First-principles data

compound  space group  method  remark  result
Nb3Au2 on H-terminated diamond(001)  -  r²SCAN with HSE06 band edges  this method failed its lab check  n-type barrier height 4.79 eV; p-type barrier height 0.51 eV
tetragonal Ra3TiS5  No. 140  r²SCAN+rVV10  -  ΔE(VB1–VB2) 0.01 eV
monoclinic KSePS  No. 9  PET-OMat-S (machine-learned potential)  -  volume per atom 31.7 Å^3/atom
orthorhombic TiAlB4  No. 71  r²SCAN  -  volume-normalised absorption cross-section of a small spherical particle in water over 400–700 nm 14 μm²/μm³; volume-normalised absorption cross-section of a small spherical particle in water over 700–1350 nm 6.4 μm²/μm³